When Na3Hg2 (space group No. 136) is calculated with r2SCAN, the ε″ (interband, 3 eV) is 2.2 and the ε″ (interband, 5 eV) is 2.2.

When Pd3AuP8 (space group R-3) is calculated with r2SCAN, the ε″ (interband, 3 eV) is 23 and the ε″ (interband, 5 eV) is 6.8.

When MgPd2Pt4 (space group No. 12) is calculated with r2SCAN, the ε″ (interband, 0.5 eV) is 178, the ε″ (interband, 0.75 eV) is 106, the ε″ (interband, 1 eV) is 68, the ε″ (interband, 1.25 eV) is 50, the ε″ (interband, 1.5 eV) is 40 and the ε″ (interband, 2 eV) is 23.

When MgPdPtCu (space group No. 216) is calculated with r2SCAN, the ε″ (interband, 3 eV) is 11 and the ε″ (interband, 5 eV) is 5.9.

When La2MgIr3Sb4 (space group No. 115) is calculated with r2SCAN, the ε″ (interband, 3 eV) is 12 and the ε″ (interband, 5 eV) is 8.2.

When Sr2InSn3 (space group Cm) is calculated with r2SCAN, the ε″ (interband, 3 eV) is 16 and the ε″ (interband, 5 eV) is 4.8.

When CaZr2N3 (space group Immm) is calculated with r2SCAN, the ε″ (interband, 0.5 eV) is 9.6, the ε″ (interband, 0.75 eV) is 6.3, the ε″ (interband, 1 eV) is 6.0, the ε″ (interband, 1.25 eV) is 6.2, the ε″ (interband, 1.5 eV) is 6.4 and the ε″ (interband, 2 eV) is 3.4.

When epsilon-zirconium(II) hydride (space group No. 139) is calculated with r2SCAN, the ε″ (interband, 0.5 eV) is 40, the ε″ (interband, 0.75 eV) is 35, the ε″ (interband, 1 eV) is 29, the ε″ (interband, 1.25 eV) is 26, the ε″ (interband, 1.5 eV) is 22 and the ε″ (interband, 2 eV) is 18.

We ran r2SCAN on LaAg5 (space group No. 191) and found that its ε″ (interband, 3 eV) is 5.4 and its ε″ (interband, 5 eV) is 6.0.

We ran r²SCAN+rVV10 on AlGeTe3 (space group No. 36) and found that its ε″ (interband, 0.5 eV) is 11, its ε″ (interband, 0.75 eV) is 9.8, its ε″ (interband, 1 eV) is 9.3, its ε″ (interband, 1.25 eV) is 9.1, its ε″ (interband, 1.5 eV) is 5.5 and its ε″ (interband, 2 eV) is 4.1.

We ran r2SCAN on Sr2PdCu4Ga3 (space group No. 115) and found that its ε″ (interband, 0.5 eV) is 92, its ε″ (interband, 0.75 eV) is 56, its ε″ (interband, 1 eV) is 31, its ε″ (interband, 1.25 eV) is 19, its ε″ (interband, 1.5 eV) is 15 and its ε″ (interband, 2 eV) is 11.

We ran r²SCAN+rVV10 on La4IrPtSe2 (space group No. 10) and found that its ε″ (interband, 0.5 eV) is 23, its ε″ (interband, 0.75 eV) is 17, its ε″ (interband, 1 eV) is 12, its ε″ (interband, 1.25 eV) is 7.1, its ε″ (interband, 1.5 eV) is 7.6 and its ε″ (interband, 2 eV) is 3.6.

We ran r2SCAN on HfAl8 (space group I4/mmm) and found that its ε″ (interband, 3 eV) is 18 and its ε″ (interband, 5 eV) is 4.7.

We ran r2SCAN on HfTaV2Ge2 (space group No. 99) and found that its ε″ (interband, 0.5 eV) is 61, its ε″ (interband, 0.75 eV) is 52, its ε″ (interband, 1 eV) is 36, its ε″ (interband, 1.25 eV) is 31, its ε″ (interband, 1.5 eV) is 27 and its ε″ (interband, 2 eV) is 23.

When Mg4Pd15Te (space group P4/mmm) is calculated with r2SCAN, the ε″ (interband, 0.5 eV) is 117, the ε″ (interband, 0.75 eV) is 56, the ε″ (interband, 1 eV) is 38, the ε″ (interband, 1.25 eV) is 27, the ε″ (interband, 1.5 eV) is 25 and the ε″ (interband, 2 eV) is 20.

When CoRuGaSi (space group No. 216) is calculated with r2SCAN, the ε″ (interband, 3 eV) is 12 and the ε″ (interband, 5 eV) is 6.2.

We ran r2SCAN on Ba3In9Bi2 (space group No. 71) and found that its ε″ (interband, 0.5 eV) is 84, its ε″ (interband, 0.75 eV) is 45, its ε″ (interband, 1 eV) is 33, its ε″ (interband, 1.25 eV) is 28, its ε″ (interband, 1.5 eV) is 24 and its ε″ (interband, 2 eV) is 21.

We ran r2SCAN on SrCo2Ga (space group P63/mmc) and found that its ε″ (interband, 3 eV) is 9.2 and its ε″ (interband, 5 eV) is 4.6.

We ran r2SCAN on Ta6Mo5Si (space group No. 71) and found that its ε″ (interband, 0.5 eV) is 77, its ε″ (interband, 0.75 eV) is 56, its ε″ (interband, 1 eV) is 41, its ε″ (interband, 1.25 eV) is 38, its ε″ (interband, 1.5 eV) is 38 and its ε″ (interband, 2 eV) is 29.

We ran r2SCAN on Sc8PtGa2 (space group No. 12) and found that its ε″ (interband, 3 eV) is 10 and its ε″ (interband, 5 eV) is 6.6.

We ran r2SCAN on Sr5Au3 (space group No. 140) and found that its ε″ (interband, 3 eV) is 1.4 and its ε″ (interband, 5 eV) is 4.6.

When Pr5Ru3Al2 (space group No. 199) is calculated with r2SCAN, the ε″ (interband, 3 eV) is 19 and the ε″ (interband, 5 eV) is 6.9.

We ran r2SCAN on Sc4GeS2 (space group No. 63) and found that its ε″ (interband, 3 eV) is 9.3 and its ε″ (interband, 5 eV) is 7.0.

When La4P3 (space group No. 220) is calculated with r²SCAN+rVV10, the ε″ (interband, 0.5 eV) is 44, the ε″ (interband, 0.75 eV) is 18, the ε″ (interband, 1 eV) is 19, the ε″ (interband, 1.25 eV) is 18, the ε″ (interband, 1.5 eV) is 16 and the ε″ (interband, 2 eV) is 8.2.

We ran r2SCAN on LaScAl4 (space group R-3m) and found that its ε″ (interband, 0.5 eV) is 65, its ε″ (interband, 0.75 eV) is 50, its ε″ (interband, 1 eV) is 45, its ε″ (interband, 1.25 eV) is 37, its ε″ (interband, 1.5 eV) is 37 and its ε″ (interband, 2 eV) is 29.

We ran r2SCAN on TaNi6Ga (space group No. 187) and found that its ε″ (interband, 3 eV) is 19 and its ε″ (interband, 5 eV) is 9.6.

When Mg2ZrIn5 (space group No. 139) is calculated with r2SCAN, the ε″ (interband, 0.5 eV) is 94, the ε″ (interband, 0.75 eV) is 77, the ε″ (interband, 1 eV) is 40, the ε″ (interband, 1.25 eV) is 32, the ε″ (interband, 1.5 eV) is 26 and the ε″ (interband, 2 eV) is 27.

When TaZn3Ga3 (space group No. 166) is calculated with r2SCAN, the ε″ (interband, 3 eV) is 22 and the ε″ (interband, 5 eV) is 11.

We ran r2SCAN on Ca2Pd3In (space group No. 166) and found that its ε″ (interband, 3 eV) is 6.8 and its ε″ (interband, 5 eV) is 5.9.

When NbPdAu2 (space group P4/mmm) is calculated with r2SCAN, the ε″ (interband, 3 eV) is 18 and the ε″ (interband, 5 eV) is 5.8.

When germanium(II) selenide (space group No. 166) is calculated with r²SCAN+rVV10, the ε″ (interband, 0.5 eV) is 0.70, the ε″ (interband, 0.75 eV) is 1.5, the ε″ (interband, 1 eV) is 3.4, the ε″ (interband, 1.25 eV) is 8.9, the ε″ (interband, 1.5 eV) is 10 and the ε″ (interband, 2 eV) is 12.

We ran r2SCAN on Hf2ZrRh3 (space group P-3m1) and found that its ε″ (interband, 0.5 eV) is 125, its ε″ (interband, 0.75 eV) is 63, its ε″ (interband, 1 eV) is 36, its ε″ (interband, 1.25 eV) is 21, its ε″ (interband, 1.5 eV) is 18 and its ε″ (interband, 2 eV) is 13.